Computed values

r²SCAN predicts that ZrNb5C5 [C2/m] has a unit cell volume of 273.7 Å³ and a number of formula units Z of 2. r²SCAN gives Cu<sub>15</sub>TiMo<sub>8</sub>O<sub>32</sub> [P1, triclinic] a conventional cell volume of 763.8 Å³ and a number of formula units Z of 1.